Within r²SCAN+rVV10, BaPdGe2 in Pmmn, no. 59 is found to have a total spin moment per formula unit of 0.00 μB.

VAu4 in C2/m, no. 12 was studied in AM05, where its total spin moment per formula unit equals 0.00 μB.

Within vdW-DF3-opt2, Pb3Ta2SeS3 in R3m is found to have a total spin moment per formula unit of 0.00 μB.

Fe4CoIn2 in R-3m, no. 166 was studied in DFT (r2SCAN), where its total spin moment per formula unit equals 11.41 μB.

Within DFT (r2SCAN), RhCd2 in P4/mmm, no. 123 is found to have a total spin moment per formula unit of 0.00 μB.

ThRuC2 in P41 was studied in DFT (r2SCAN), where its total spin moment per formula unit equals 0.00 μB.

Within DFT (r2SCAN), Zr3AlO in Pm-3m, no. 221 (remark: the magnetic order is undecided) is found to have a total spin moment per formula unit of 0.77 μB.

ScIn2CrO6 in R3 was studied in mBJ (remark: other calculations of this phase find no net moment), where its total spin moment per formula unit equals 3.0 μB.

Within r²SCAN+U, Ca5VO6 in C2/m is found to have a total spin moment per formula unit of 0.00 μB.

LiLuMg2Cd4Te8 in P3m1 was studied in DFT (r2SCAN), where its total spin moment per formula unit equals 0.00 μB.

Na3AgS2 in Ibam, no. 72 was studied in DFT (PBE), where its total spin moment per formula unit equals 0.00 μB.

La2TiCoO6 in Fm-3m, no. 225 was studied in DFT (PBEsol) (remark: another spin order may be lower), where its total spin moment per formula unit equals 1.00 μB.

Within DFT (r2SCAN), In4Sn2Bi in I4/mmm, no. 139 is found to have a total spin moment per formula unit of 0.00 μB.

Within DFT (r2SCAN), Ti5ZnSn3 in P6_3/mcm, no. 193 is found to have a total spin moment per formula unit of 0.00 μB.

Li2Y3CuGe3 in Amm2 was studied in DFT (r2SCAN), where its total spin moment per formula unit equals 0.00 μB.

Within DFT (r2SCAN), HfPd9Sn2 in P4/mmm, no. 123 is found to have a total spin moment per formula unit of 0.00 μB.

Within hybrid DFT (HSE06), SrMg23O24 in Cmmm, no. 65 is found to have a total spin moment per formula unit of 0.00 μB.

YTiO3 in Pnma, no. 62 was studied in r²SCAN+U, where its total spin moment per formula unit equals 0.00 μB.

Zn4ZrTi3N8 in P3m1 was studied in r²SCANh, where its total spin moment per formula unit equals 0.00 μB.

Sc5Ge3 in P6_3/mcm, no. 193 was studied in DFT (r2SCAN), where its total spin moment per formula unit equals 0.00 μB.

CuMgInTe3 in I-42d, no. 122 was studied in r²SCAN+rVV10, where its total spin moment per formula unit equals 0.00 μB.

CoOsNbO6 in P4_2nm, no. 102 was studied in DFT (r2SCAN), where its total spin moment per formula unit equals 0.00 μB.

HfSc2Mn3Ge3 in Amm2, no. 38 was studied in HSE12s (remark: another spin order may be lower), where its total spin moment per formula unit equals 10.90 μB.

PuIn in P4/mmm, no. 123 was studied in hybrid DFT (HSE06) (remark: other calculations of this phase find no net moment), where its total spin moment per formula unit equals 5.72 μB.